Computed values

r2SCAN meta-GGA run on Al4 Ge2 Pt1 Sc1 (R3̄m) finished: energy above hull (E_hull) = 0.0 meV atom⁻¹, cohesive energy = 4.65 eV per atom, DOS at EF = 0.21 per eV per atom, γ_bare = 3.92 mJ/(mol K²), D_calc = 5.52 g/cm3, formation energy with SOC = -0.672 eV per atom
a learned potential, harmonic, at constant volume, without any electrons' part, on a structure that the potential relaxed and DFT didn't run on ordered Cd₀.₅Zn₀.₅S (P4̄m2) finished: harmonic heat capacity at 298 K by a learned potential = 45.4 J/(mol K)
PBEsol+DMFT run on C1 N3 Ta2 V2 (112̄0) (P3m1), thickness t = 4.7 Å finished: electronic specific heat coefficient Cel/T = 15.552 mJ/(mol K²)
PBEsol+DMFT run on N1 Nb1 (Pm3̄m) finished: electronic specific heat coefficient Cel/T = 4.616 mJ/(mol K²); vs experiment: N1 Nb1 (phase not stated): Sommerfeld coefficient 2.6 mJ/(mol K²) (low-temperature specific heat)
r2SCAN meta-GGA run on ScSe2 (C2/m) finished: heat capacity at constant volume (50 K) = 24.3 J/(mol K), heat capacity at constant volume (100 K) = 49.5 J/(mol K), heat capacity at constant volume (200 K) = 66.3 J/(mol K), heat capacity at constant volume (298 K) = 70.8 J/(mol K), heat capacity at constant volume (600 K) = 73.8 J/(mol K), heat capacity at constant volume (1000 K) = 74.4 J/(mol K)
r2SCAN+rVV10 run on C₄H₂O₃ (P2₁2₁2₁) finished: phonon contribution to the entropy (T = 50 K) = 21.6 J/(mol K), phonon contribution to the entropy (T = 100 K) = 50.4 J/(mol K), phonon contribution to the entropy (T = 200 K) = 93.6 J/(mol K), phonon contribution to the entropy (T = 298 K) = 128.7 J/(mol K), phonon contribution to the entropy (T = 600 K) = 218.7 J/(mol K), phonon contribution to the entropy (T = 1000 K) = 306.0 J/(mol K)
r2SCAN meta-GGA run on LaMn4Sn6 (I-42m) finished: energy above hull (E_hull) = 97 meV atom⁻¹, cohesive energy = 3.46 eV per atom, DOS at EF = 0.67 per eV per atom, γ_bare = 17.4 mJ/(mol K²), D_calc = 7.22 g/cm3, formation energy with SOC = -0.147 eV per atom
r2SCAN meta-GGA run on Fr2CaH4 (I4/mmm) finished: phonon contribution to the entropy (T = 50 K) = 49.0 J/(mol K), phonon contribution to the entropy (T = 100 K) = 90.3 J/(mol K), phonon contribution to the entropy (T = 200 K) = 146.3 J/(mol K), phonon contribution to the entropy (T = 298 K) = 189.7 J/(mol K), phonon contribution to the entropy (T = 600 K) = 287.0 J/(mol K), phonon contribution to the entropy (T = 1000 K) = 368.9 J/(mol K)
r2SCAN meta-GGA run on Ti3MoNi (Cmcm) finished: energy above hull (E_hull) = 16 meV atom⁻¹, cohesive energy = 5.07 eV per atom, DOS at EF = 0.82 per eV per atom, γ_bare = 9.60 mJ/(mol K²), D_calc = 6.66 g/cm3
r2SCAN meta-GGA run on Ga1 Sn3 Sr3 (C2/m) finished: energy above hull (E_hull) = 49 meV atom⁻¹, cohesive energy = 3.25 eV per atom, DOS at EF = 0.27 per eV per atom, γ_bare = 4.41 mJ/(mol K²), D_calc = 5.16 g/cm3, formation energy with SOC = -0.679 eV per atom
r2SCAN meta-GGA run on O2 Te1 (C2) finished: heat capacity at constant volume (50 K) = 14.4 J/(mol K), heat capacity at constant volume (100 K) = 29.7 J/(mol K), heat capacity at constant volume (200 K) = 48.3 J/(mol K), heat capacity at constant volume (298 K) = 58.2 J/(mol K), heat capacity at constant volume (600 K) = 69.3 J/(mol K), heat capacity at constant volume (1000 K) = 72.9 J/(mol K); vs experiment: O2 Te1 (P41212): heat capacity 63.9 J/(mol K) (298 K)
r2SCAN meta-GGA run on Ni1 P1 Sr1 (P2₁3) finished: energy above hull (E_hull) = 53 meV atom⁻¹, cohesive energy = 4.23 eV per atom, DOS at EF = 0.31 per eV per atom, γ_bare = 2.19 mJ/(mol K²), D_calc = 5.04 g/cm3
r2SCAN meta-GGA run on In4 Mg2 Sr3 (C2/m) finished: energy above hull (E_hull) = 31 meV atom⁻¹, cohesive energy = 2.51 eV per atom, DOS at EF = 0.46 per eV per atom, γ_bare = 9.72 mJ/(mol K²), D_calc = 4.58 g/cm3
PBEsol+DMFT run on La2 Ni1 Rh3 (R3̄m) finished: electronic specific heat coefficient Cel/T = 9.936 mJ/(mol K²)
PBEsol+DMFT run on Cu1 Ru3 Zn4 (Cmcm) finished: electronic specific heat coefficient Cel/T = 30.776 mJ/(mol K²)
r2SCAN meta-GGA run on ZnMn2S4 (Fd-3m) finished: energy above hull (E_hull) = 39 meV atom⁻¹, cohesive energy = 3.72 eV per atom, DOS at EF = 0.43 per eV per atom, γ_bare = 7.00 mJ/(mol K²), D_calc = 3.90 g/cm3
r2SCAN+rVV10 run on K₄(CO₃)₂·3H₂O (C2/c) finished: phonon contribution to the entropy (T = 50 K) = 40 J/(mol K), phonon contribution to the entropy (T = 100 K) = 132 J/(mol K), phonon contribution to the entropy (T = 200 K) = 286 J/(mol K), phonon contribution to the entropy (T = 298 K) = 397 J/(mol K), phonon contribution to the entropy (T = 600 K) = 643 J/(mol K), phonon contribution to the entropy (T = 1000 K) = 859 J/(mol K)
PET-MAD, harmonic, on a structure that the potential relaxed and DFT didn't run on Pd8 Si1 (Cmcm) finished: first phononic band gap edge ratio from a machine-learned interatomic potential (upper/lower, 1 when there is no gap) = 1.05, EZP (ML potential) = 28.7 meV atom⁻¹, MLIP vibrational entropy S_vib at 298 K = 320.4 J/(mol K)
DFT (PBEsol) run on Ge2 Pb1 Sn1 (P4̄m2) finished: lowest zone-centre optic mode frequency (negative when imaginary) = 32.84 cm-1, average linear CTE at 300 K = 5.987 10⁻⁶/K, thermodynamic Grüneisen parameter γth at 300 K = 0.628, heat capacity at 300 K under constant pressure = 96.36 J/(mol K), entropy at 298.15 K = 169.28 J/(mol K)
r2SCAN meta-GGA run on Cu1 Ga1 Ir1 Zn1 (I4̄m2) finished: energy above hull (E_hull) = 52 meV atom⁻¹, cohesive energy = 4.10 eV per atom, DOS at EF = 0.28 per eV per atom, γ_bare = 2.64 mJ/(mol K²), D_calc = 12.22 g/cm3, formation energy with SOC = -0.255 eV per atom
PBEsol+DMFT run on N4 V1 Zr4 (101) (I4/m), thickness t = 7.6 Å finished: electronic specific heat coefficient Cel/T = 22.626 mJ/(mol K²)
r2SCAN meta-GGA run on Ag5 Al2 Ca1 (Immm) finished: energy above hull (E_hull) = 99 meV atom⁻¹, cohesive energy = 3.06 eV per atom, DOS at EF = 0.38 per eV per atom, γ_bare = 7.28 mJ/(mol K²), D_calc = 6.70 g/cm3
r2SCAN meta-GGA run on Al3 As2 In3 P4 (P3m1) finished: lowest zone-centre optic mode frequency (negative when imaginary) = 37.68 cm-1, average linear CTE at 300 K = 3.117 10⁻⁶/K, thermodynamic Grüneisen parameter γth at 300 K = 0.452, heat capacity at 300 K under constant pressure = 265.2 J/(mol K), entropy at 298.15 K = 353.9 J/(mol K)
r2SCAN+rVV10 run on Ba2 I6 Sr1 (P6̄2m) finished: phonon contribution to the entropy (T = 50 K) = 114.3 J/(mol K), phonon contribution to the entropy (T = 100 K) = 241.2 J/(mol K), phonon contribution to the entropy (T = 200 K) = 387.9 J/(mol K), phonon contribution to the entropy (T = 298 K) = 476.1 J/(mol K), phonon contribution to the entropy (T = 600 K) = 631.8 J/(mol K), phonon contribution to the entropy (T = 1000 K) = 747.0 J/(mol K)
r2SCAN meta-GGA run on Co1 Hf2 Ir1 (P4/mmm) finished: energy above hull (E_hull) = 29 meV atom⁻¹, cohesive energy = 6.86 eV per atom, DOS at EF = 0.48 per eV per atom, γ_bare = 4.48 mJ/(mol K²), D_calc = 15.11 g/cm3, formation energy with SOC = -0.719 eV per atom
r2SCAN meta-GGA run on Hg1 Na4 Tl3 (P4̄m2) finished: energy above hull (E_hull) = 0.0 meV atom⁻¹, cohesive energy = 1.58 eV per atom, DOS at EF = 0.23 per eV per atom, γ_bare = 4.24 mJ/(mol K²), D_calc = 7.38 g/cm3, formation energy with SOC = -0.235 eV per atom
PBEsol+DMFT run on Fe1 Ge2 (I4/mcm) finished: electronic specific heat coefficient Cel/T = 33.21 mJ/(mol K²)
r2SCAN, quasi-harmonic to first order, at constant pressure, with the electrons' part, if any run on D019 WIr₃ finished: heat capacity at constant pressure at 300 K (r2SCAN) = 97.6 J/(mol K)
r2SCAN+rVV10 run on Ag1 In1 Te4 Zn2 (I4̄2m) finished: heat capacity at constant volume (50 K) = 94.4 J/(mol K), heat capacity at constant volume (100 K) = 155.2 J/(mol K), heat capacity at constant volume (200 K) = 186.4 J/(mol K), heat capacity at constant volume (298 K) = 193.6 J/(mol K), heat capacity at constant volume (600 K) = 197.6 J/(mol K), heat capacity at constant volume (1000 K) = 199.2 J/(mol K)
PBEsol+DMFT run on ordered NiSe₁.₅S₀.₅ (C2/m) finished: electronic specific heat coefficient Cel/T = 3.594 mJ/(mol K²)
r2SCAN meta-GGA run on La2 Ni1 Np1 S5 (Cmc2₁) finished: energy above hull (E_hull) = 65 meV atom⁻¹, cohesive energy = 5.53 eV per atom, DOS at EF = 0.39 per eV per atom, γ_bare = 8.37 mJ/(mol K²), D_calc = 6.05 g/cm3, formation energy with SOC = -1.997 eV per atom
r2SCAN meta-GGA run on B2 Fe1 Ru1 Y1 (I4̄m2) finished: energy above hull (E_hull) = 94 meV atom⁻¹, cohesive energy = 5.92 eV per atom, DOS at EF = 0.48 per eV per atom, γ_bare = 5.60 mJ/(mol K²), D_calc = 6.82 g/cm3